Compound; Space group; Case; Theory; Remark; Result; measured
BeMnTa; Imma, orthorhombic; -; r2SCAN meta-GGA; -; volume 12.7 Å³/atom; -
Pb3Tl2Se4; R-3m, rhombohedral; -; r2SCAN meta-GGA; -; formation energy -0.60 eV/atom; -
Zr4InGe7; I-4m2; -; r2SCAN meta-GGA; -; "shear modulus 75.5 GPa; Young's modulus 186 GPa"; -
rock-salt SrS; Fm-3m; +1.2% biaxial strain in the (001) plane; PBE0@PBE; -; computed band gap 4.18 eV; unstrained SrS (Fm-3m): band gap = 4.1 eV (298 K)
γ-MoC; P-6m2; -; DFT (PBE); -; "resistivity times mean free path, ρλ (in the basal plane) 15.54 10⁻¹⁶ Ω m²; resistivity times mean free path, ρλ (along c) 19.12 10⁻¹⁶ Ω m²"; -
Fe5Cl12; P2/m; -; r2SCAN+U+rVV10; -; volume 22.4 Å³/atom; -
TaNBr; Pmmn; -; r2SCAN+rVV10; -; "density 7.96 g/cm³; cohesive energy 6.05 eV/atom; states at Fermi level 0.202 per eV per atom"; -
BaSi; Cmcm; -; DFT (PBE); doubtful; mean Fermi velocity 2.909 10⁵ m/s; -
MnFe; P4/mmm; -; r2SCAN meta-GGA; -; "density 7.05 g/cm³; cohesive energy 3.83 eV/atom; states at Fermi level 0.51 per eV per atom"; -
Zr3Al; Pm-3m; -; r2SCAN meta-GGA; -; phonon-limited resistivity at 300 K along the best direction in r2SCAN 36.51 μΩ cm; -
Al3InP4; I-42m, tetragonal; -; DFT (PBEsol); -; "hole mass (harmonic mean over directions) 0.312 m_e; shear modulus (Hill average) 41.98 GPa; Young's modulus (Hill average) 107.5 GPa; elastic constant C11 119.6 GPa; elastic constant C12 62.98 GPa"; -
iron(III) fluoride (FeF3); P42/mnm, tetragonal; -; r2SCAN+U; -; "density 3.67 g/cm³; energy above competing phases 40 meV/atom"; FeF3 (R-3c): density = 3.52 g/cm³ (293 K)